GGA-PBEsol run on Ba2ClCuO2 (R-3m) finished: volume of the unit cell (hexagonal axes, Z = 3) = 436.2 Å³
OFR2 run on TaU2 (P6/mmm) finished: volume of the unit cell (Z = 1) = 56.43 Å³, volume per atom = 18.81 Å³
r²SCAN run on CsGe2Pt2 (Fmmm) finished: volume of the unit cell = 527.2 Å³, number of formula units Z = 4
rev-vdW-DF2 run on HfS2Te2W (P-6m2) finished: volume of the unit cell = 140.8 Å³, number of atoms in the cell = 6